r2SCAN run on tetragonal Y₂AsSe (I4₁/amd) finished: Y-site Vzz = -3.96 ×10²¹ V/m², yttrium electric field gradient (EFG) asymmetry parameter = 0.86, As-site Vzz = -2.38 ×10²¹ V/m², arsenic electric field gradient (EFG) asymmetry parameter = 0.00, abs(CQ) for As = 17.9 MHz, position of the highest-frequency peak in the arsenic NQR spectrum = 8.94 MHz